{"formula": "Ga2N4ScY", "sg": "No. 123", "xc": "HSE", "lowest optical phonon at the zone centre (negative if imaginary) [cm⁻¹]": -214.9}
{"formula": "CrInPd6", "sg": "No. 123", "xc": "r²SCAN", "formation energy [eV/atom]": -0.31}
{"formula": "Ag2BInS4", "sg": "No. 82", "xc": "r²SCAN+SOC", "undoped Seebeck coefficient (900 K) [μV/K]": -560}
{"formula": "Fe3MnPtNi7", "sg": "Pmmm", "xc": "GGA-PBEsol", "remark": "without LO-TO splitting", "highest zone-center phonon frequency [cm-1]": 281}
{"formula": "Ba2GePd4Sn3", "sg": "No. 115", "xc": "r²SCAN", "permittivity at 633 nm (ε1)": -9.5, "permittivity at 633 nm (ε2)": 10}
{"formula": "Fe4N (111) on top of Cu3Sn (100)", "xc": "r²SCAN+rVV10", "work of separation [J/m²]": 3.36, "shortest distance across [Å]": 2.53, "contact potential [eV]": -0.07}
{"formula": "InRhY", "sg": "No. 189", "case": "(11-21) face, terminated by 2 Rh over 2 Y", "xc": "r²SCAN", "work function [eV]": 3.65}
{"formula": "Ga3Rh2Sr2", "sg": "No. 12", "case": "point defect Ru_{Rh}, 1 of 8 replaced", "xc": "SevenNet-0 (machine-learned potential)", "remark": "doubtful: it relaxed to a cell whose proportions differ from the given one's by over 8%", "substitution energy [eV]": 0.98}
{"formula": "Zr6AgZn5", "sg": "Immm", "xc": "r²SCAN", "interband ε2 (3 eV)": 15, "interband ε2 (5 eV)": 6.2}
{"formula": "LiGaSi2O6", "sg": "C2/c", "case": "Al on Si's site", "xc": "r²SCAN with HSE06 band edges", "remark": "The perfect crystal gains by a distortion that a defect or a carrier set off in another calculation, so it is probably unstable at 0 K, and these numbers are for the undistorted form", "unpaired electrons (charge +2)": 1, "unpaired electrons (charge +1)": 0.00, "unpaired electrons (charge 0)": 1, "unpaired electrons (charge -1)": 0.00}
{"formula": "CsKTlSb", "sg": "Amm2", "xc": "r²SCAN+rVV10", "mean Bader basin volume (Cs) [Å³]": 44.2, "mean Bader basin volume (K) [Å³]": 26.9, "mean Bader basin volume (Tl) [Å³]": 46.1, "mean Bader basin volume (Sb) [Å³]": 58.3}
{"formula": "MnO3W", "sg": "No. 148", "xc": "r²SCAN+U", "hole mass (in the ab plane) [m_e]": 2.3, "hole mass (along c) [m_e]": 7.7}
{"formula": "VRuIrGa", "sg": "F-43m", "xc": "PBEsol+DMFT", "largest lasting moment of a d shell in the paramagnet [μB]": 0.828, "largest instantaneous moment of a d shell [μB]": 1.941, "mass enhancement of the quasiparticles": 1.699}
{"formula": "C5CrSi3Ti", "sg": "No. 156", "xc": "GGA-PBEsol", "bulk modulus [GPa]": 202}
{"formula": "Ba5Bi2Sn", "sg": "No. 62", "xc": "r²SCAN+rVV10", "calculated band gap [eV]": 0.66}
{"formula": "BaAlC", "sg": "R-3m", "case": "(10-17) surface", "xc": "r²SCAN+rVV10", "work function [eV]": 2.72}
{"formula": "Nd5Sb3", "sg": "No. 193", "xc": "r²SCAN+rVV10", "shear modulus [GPa]": 36.3, "Young's modulus [GPa]": 91.9, "Poisson ratio": 0.27, "density [g/cm³]": 7.44, "hydrostatic bulk modulus [GPa]": 65.6, "universal anisotropy index": 0.05}
{"formula": "Cu2MgS2", "sg": "No. 164", "xc": "rSCAN", "remark": "doubtful: it includes the strain energy of another functional's geometry", "formation energy [eV/atom]": -0.76}
{"formula": "AlGa3N4", "sg": "No. 8", "xc": "r²SCAN", "remark": "signs depend on the cell's orientation", "second-harmonic coefficient (d31) [pm/V]": 1.64, "second-harmonic coefficient (d32) [pm/V]": -1.40, "second-harmonic coefficient (d33) [pm/V]": -0.90, "second-harmonic coefficient (d12) [pm/V]": -0.89, "second-harmonic coefficient (d13) [pm/V]": -0.34, "second-harmonic coefficient (d11) [pm/V]": 0.12}
{"formula": "Ba3O13V4", "sg": "No. 15", "xc": "r²SCAN", "elastic constant (C46) [GPa]": -3.0}
{"formula": "F2Sr2Te2Zn", "sg": "No. 115", "xc": "r²SCAN", "bulk modulus [GPa]": 50}
{"formula": "GaHf4P", "sg": "No. 97", "xc": "r²SCAN", "mean Bader charge (Hf) [e]": 0.79, "mean Bader charge (Ga) [e]": -1.35, "mean Bader charge (P) [e]": -1.82}
{"formula": "Cl3EuFr", "sg": "No. 140", "xc": "r²SCAN+rVV10 shifted to the HSE06 gap", "refractive index at 589 nm (across c)": 1.71, "refractive index at 589 nm (along c)": 1.72}
{"formula": "Ga5Ir6Mn", "sg": "No. 71", "xc": "r²SCAN", "volume [Å³/atom]": 13.8}
{"formula": "Zn3(AsO4)2·8H2O", "sg": "C2/m", "xc": "r²SCAN+rVV10 and r²SCAN", "electron Frohlich coupling": 1.99, "electron polaron binding [meV]": 149, "electron polaron mass [m_e]": 0.64, "hole Frohlich coupling": 9.07, "mean longitudinal polar phonon [meV]": 73}
{"formula": "a-Ge–Te–Se (17 at.% Ge, 19 at.% Te and 64 at.% Se)", "xc": "r²SCAN+rVV10", "remark": "a learned potential made the glass", "density [g/cm³]": 4.540, "Young's modulus [GPa]": 14.856, "mean coordination": 2.377, "mean bond length [Å]": 2.449, "formation energy [eV/atom]": -0.060}
{"formula": "Ba2O6PaRb3", "sg": "No. 12", "xc": "r²SCAN", "mean electron effective mass [m_e]": 3.90}
{"formula": "IrPdSn2", "sg": "Pmc21", "xc": "r²SCAN", "shear modulus [GPa]": 47.4, "Young's modulus [GPa]": 125, "Poisson ratio": 0.32, "density [g/cm³]": 11.5, "hydrostatic bulk modulus [GPa]": 101, "universal anisotropy index": 2.0}
{"formula": "Ag5Rb", "sg": "No. 191", "xc": "PET-MAD-S 1.6 (machine-learned potential)", "remark": "without LO-TO splitting", "highest zone-center phonon frequency [cm-1]": 171}
{"formula": "Ca2GaSn", "sg": "No. 38", "xc": "r²SCAN", "states at the Fermi level [per eV per atom]": 0.27}
{"formula": "CuZn3", "sg": "P63/mmc", "xc": "r²SCAN", "resistivity times mean free path along worst axis [×10⁻¹⁶ Ω m²]": 8.78}
{"formula": "Ca2Cu2In", "sg": "Cmmm", "xc": "r²SCAN", "electrons per atom (filled shells, Cu 3d)": 9.8, "band centre from the Fermi level (filled shells, Cu 3d) [eV]": -2.99, "electrons per atom (filled shells, In 5s)": 1.6, "band centre from the Fermi level (filled shells, In 5s) [eV]": -5.26, "electrons per atom (filled shells, In 5p)": 2.9, "band centre from the Fermi level (filled shells, In 5p) [eV]": -1.60}